Simulation summary

MgBeO<sub>2</sub> in #122 / r2SCAN meta-GGA / volume 9 Å3/atom
Ti<sub>3</sub>CoIr<sub>2</sub>Ga<sub>2</sub>Al in #38 / r2SCAN meta-GGA / volume 15 Å3/atom
Rb2Pa2USe6 in C2/m / r2SCAN+rVV10 / volume 34 Å3/atom
Ba3Sr2 in P21/m / r2SCAN meta-GGA / volume 63 Å3/atom
W<sub>2</sub>MoAl<sub>2</sub>Si<sub>4</sub> in #21 / r2SCAN meta-GGA / volume 14 Å3/atom
ZnBeTe<sub>2</sub> in #31 / r2SCAN+rVV10 / volume 25 Å3/atom
Ag<sub>5</sub>Pd<sub>5</sub>Sn<sub>2</sub> in #47, 1/1 superlattice / SevenNet-l3i5 (machine-learned potential) / volume 17 Å3/atom
ZrNiGa in #189 / GGA-PBEsol / volume 15 Å3/atom